Computed values

[r²SCAN with HSE06 band edges] sanbornite (barium disilicate), C_O defect, Wyckoff position 4c at (0.34, 0.25, 0.04) (remark: further charges may be stable): (2+/0) CTL above the VBM = 0.84 eV, (2+/0) CTL below the CBM = 5.76 eV, (0/-) CTL above the VBM = 3.63 eV, (0/-) CTL below the CBM = 2.97 eV, (-/2-) CTL above the VBM = 5.08 eV, (-/2-) CTL below the CBM = 1.53 eV
[DFT-HSE06] LiSi2N3 [No. 36], Si_N defect, 4a site at (0, 0.23, 0.57) (remark: further charges may be stable): (3+/2+) CTL above the VBM = 0.65 eV, (3+/2+) CTL below the CBM = 5.86 eV, (2+/+) CTL above the VBM = 1.92 eV, (2+/+) CTL below the CBM = 4.58 eV, (+/0) CTL above the VBM = 2.02 eV, (+/0) CTL below the CBM = 4.49 eV
[DD-RSH-CAM] sodium magnesium sulfide Na6MgS4 [No. 186], substitutional vanadium on the Mg site: (2+/+) CTL above the VBM = 0.58 eV, (2+/+) CTL below the CBM = 4.27 eV, (+/0) CTL above the VBM = 2.54 eV, (+/0) CTL below the CBM = 2.32 eV
[DFT-HSE06] Pr2O2Te (praseodymium oxytelluride) [No. 139], H_i defect (remark: 4f levels left out): (+/-) CTL above the VBM = 0.93 eV, (+/-) CTL below the CBM = 1.43 eV
[DFT-HSE06] indium tungsten oxide In6WO12 [No. 148], Sn_In defect (remark: further charges may be stable): (+/0) CTL above the VBM = 3.64 eV, (+/0) CTL below the CBM = 0.12 eV
[r²SCAN with HSE06 band edges] Ag2SeO3 (silver selenite) [No. 14], Cl_O defect, on the 4e position, fractional coordinates 0.27, 0.53, 0.31: (+/0) CTL above the VBM = 1.69 eV, (+/0) CTL below the CBM = 1.65 eV, (0/-) CTL above the VBM = 2.15 eV, (0/-) CTL below the CBM = 1.20 eV
[DFT-HSE06] Na4MgTeO6 [No. 5], Li_Mg defect (remark: further charges may be stable): (+/0) CTL above the VBM = 0.55 eV, (+/0) CTL below the CBM = 4.05 eV, (0/-) CTL above the VBM = 1.11 eV, (0/-) CTL below the CBM = 3.49 eV
[DFT-HSE06] SrIn2P2 [P63/mmc], P vacancy: (+/0) CTL above the VBM = 0.28 eV, (+/0) CTL below the CBM = 0.74 eV, (0/-) CTL above the VBM = 0.46 eV, (0/-) CTL below the CBM = 0.56 eV, (-/2-) CTL above the VBM = 0.98 eV, (-/2-) CTL below the CBM = 0.04 eV
[r²SCAN+rVV10 with HSE06 band edges] strontium copper antimonide SrCuSb [No. 194], Cu_i defect: (+/0) CTL above the VBM = 0.20 eV, (+/0) CTL below the CBM = 0.21 eV
[DFT-HSE06] ordered Hf0.5Zr0.5O2 [No. 7], H_i–W_Hf, ordered mixed crystal (remark: some electrons of W_Hf–H_i(-3) may be the host's own; some electrons of W_Hf–H_i(-5) may be the host's own; W_Hf–H_i(-5) may not be converged; the host may rearrange around W_Hf–H_i(-5)): (3-/5-) CTL above the VBM = 5.29 eV, (3-/5-) CTL below the CBM = 0.29 eV
[DFT-HSE06] Bi6TeO12 [No. 148], V_O defect, 18f site at (0.04, 0.2, 0.39) (remark: further charges may be stable): (2+/0) CTL above the VBM = 2.07 eV, (2+/0) CTL below the CBM = 1.46 eV
[r²SCAN with HSE06 band edges] CaTiTeO6 [P312], Te vacancy: (-/2-) CTL above the VBM = 3.01 eV, (-/2-) CTL below the CBM = 1.29 eV, (2-/3-) CTL above the VBM = 3.64 eV, (2-/3-) CTL below the CBM = 0.65 eV, (3-/4-) CTL above the VBM = 3.67 eV, (3-/4-) CTL below the CBM = 0.62 eV
[r²SCAN with HSE06 band edges] RuAsTe [No. 14], H_i defect: (+/0) CTL above the VBM = 1.62 eV, (+/0) CTL below the CBM = 0.02 eV
[DFT-HSE06] yttrium scandium oxide YSc3O6 [No. 206], V_O defect (remark: further charges may be stable): (2+/+) CTL above the VBM = 3.35 eV, (2+/+) CTL below the CBM = 2.08 eV, (+/0) CTL above the VBM = 4.13 eV, (+/0) CTL below the CBM = 1.30 eV
[DD-RSH-CAM] alpha-AlF3 [R-3c], interstitial W (remark: further charges may be stable): (5+/4+) CTL above the VBM = 3.67 eV, (5+/4+) CTL below the CBM = 11.96 eV, (4+/3+) CTL above the VBM = 4.57 eV, (4+/3+) CTL below the CBM = 11.06 eV, (3+/2+) CTL above the VBM = 7.41 eV, (3+/2+) CTL below the CBM = 8.22 eV
[DFT-HSE06] BaSb2Se4 [No. 14], Ba_Sb defect, on the 4e position, fractional coordinates 0.4, 0.03, 0.59 (remark: further charges may be stable): (+/-) CTL above the VBM = 0.06 eV, (+/-) CTL below the CBM = 1.59 eV
[r²SCAN with HSE06 band edges] strontium rhodium tantalum oxide Sr2RhTaO6 [No. 87], V_Ta defect (remark: further charges may be stable): (4-/5-) CTL above the VBM = 1.62 eV, (4-/5-) CTL below the CBM = 1.40 eV
[r²SCAN+rVV10 with HSE06 band edges] Zn3Te2Se [No. 9], V_Se defect: (2+/0) CTL above the VBM = 0.83 eV, (2+/0) CTL below the CBM = 1.40 eV, (0/2-) CTL above the VBM = 1.56 eV, (0/2-) CTL below the CBM = 0.67 eV
[r²SCAN with HSE06 band edges] zinc-blende Ge0.5Si0.5, Ni_Ge defect (remark: further charges may be stable): (0/-) CTL above the VBM = 0.54 eV, (0/-) CTL below the CBM = 0.56 eV, (-/2-) CTL above the VBM = 0.89 eV, (-/2-) CTL below the CBM = 0.21 eV
[DFT-HSE06] beta-Si3N4 [P63/m], vacancy of Si next to interstitial O (remark: v_Si–O_i(-4) may not be converged; v_Si–O_i can rearrange into a lower defect): (3-/4-) CTL above the VBM = 3.42 eV, (3-/4-) CTL below the CBM = 2.35 eV
[DFT-HSE06] La2O2Se (lanthanum oxyselenide) [No. 164], V_O defect (remark: further charges may be stable): (2+/+) CTL above the VBM = 1.67 eV, (2+/+) CTL below the CBM = 1.71 eV, (+/0) CTL above the VBM = 2.67 eV, (+/0) CTL below the CBM = 0.71 eV
[DD-RSH-CAM] Hg2Cd3SeS4 [I-4m2], S vacancy, site 4f at 0 0.5 0.65 (remark: further charges may be stable): (2+/0) CTL above the VBM = 0.98 eV, (2+/0) CTL below the CBM = 0.39 eV
[r²SCAN with HSE06 band edges] silver hafnium fluoride Ag2HfF6 [No. 189], Ag_i defect: (+/-) CTL above the VBM = 3.48 eV, (+/-) CTL below the CBM = 1.09 eV
[DFT-HSE06] zinc-blende GaSb [F-43m], vacancy of Ga next to interstitial H: (-/2-) CTL above the VBM = 0.24 eV, (-/2-) CTL below the CBM = 0.52 eV
[DD-RSH-CAM] pseudocubic Si3P4 [No. 215], Si_P defect: (+/0) CTL above the VBM = 0.48 eV, (+/0) CTL below the CBM = 0.44 eV
[DFT-HSE06] non-crystalline Al-O-N (42.9 at.% O and 14.3 at.% N, balance Al), Au_Al defect, site-averaged (remark: this method failed its lab check in oxides; a learned potential made the glass; the carrier often lies away from the defect): (+/0) CTL above the VBM = 1.07 eV, (+/0) CTL below the CBM = 3.50 eV
[DD-RSH-CAM] TeSeO4 [No. 9], Sn_Te defect (remark: further charges may be stable): (0/2-) CTL above the VBM = 3.22 eV, (0/2-) CTL below the CBM = 2.03 eV
[DFT-HSE06] trigonal potassium hexafluorogermanate, H_i defect: (+/-) CTL above the VBM = 6.34 eV, (+/-) CTL below the CBM = 2.40 eV
[r²SCAN with HSE06 band edges] Cu2Al2TeS3 [No. 5], N_S defect, Wyckoff position 2b at (0, 0.77, 0.5): (0/-) CTL above the VBM = 0.11 eV, (0/-) CTL below the CBM = 2.27 eV
[r²SCAN+rVV10 with HSE06 band edges] AgInTeS [Cc], Mg on In's site: (0/-) CTL above the VBM = 0.04 eV, (0/-) CTL below the CBM = 1.11 eV
[DD-RSH-CAM] InSiTe3 [C2/m], Br on Te's site, site 8j at 0.24 0.17 0.74 (remark: further charges may be stable): (+/0) CTL above the VBM = 1.19 eV, (+/0) CTL below the CBM = 0.03 eV
[r²SCAN with HSE06 band edges] titanium tin oxide Ti3Sn7O20 [No. 65], V_Ti defect, 2a site at (0, 0, 0): (0/3-) CTL above the VBM = 1.64 eV, (0/3-) CTL below the CBM = 2.07 eV